Simulation summary

With PET-MAD-S 1.6 (machine-learned potential), we obtain for VMo₃ (Immm) a unit cell volume (8 atoms) of 120.6 Å³ and a volume per atom of 15.07 Å³.

With r2SCAN+rVV10, we obtain for C₁₃H₇Cl₂N₂O₂ (P1̄) a unit cell volume of 590.2 Å³, a number of atoms in the cell of 52 and a volume per atom of 11.35 Å³.

With r²SCAN, we obtain for BaZnSiGe₂ (I4mm) a unit cell volume of 217.8 Å³ and a number of atoms in the cell of 10.

With SevenNet-l3i5 (machine-learned potential), we obtain for ilmenite-type ZnMnO₃ a unit cell volume (hexagonal axes, Z = 6) of 308.0 Å³.

With r2SCAN+rVV10, we obtain for Na₃Li₃MgI₈ (R3̄m) a unit cell volume (hexagonal axes, Z = 3) of 1395 Å³.

With HSE, we obtain for Cs2Ag2CrTe4 (C2/m) a unit cell volume (18 atoms) of 591.8 Å³.

Calculations on RbKSiF₆ (F4̄3m) with r²SCAN yield a unit cell volume of 559.4 Å³ and a number of atoms in the cell of 36.

Calculations on YSe2 (C2/m) with MS1 yield a unit cell volume of 323.7 Å³ and a number of atoms in the cell of 12.